At the GGA-PBEsol level, In5Ga2N7 [R3m] shows a cell volume V (hexagonal axes) of 601.4 Å³ and a number of formula units Z of 3.
At the r²SCAN level, RuZnGa2 [Fm-3m] shows a cell volume V (Z = 4) of 225.6 Å³.